orthorhombic MoGe₂ by PBEsol → conventional cell volume (Z = 4) 185.7 Å³, volume per atom 15.47 Å³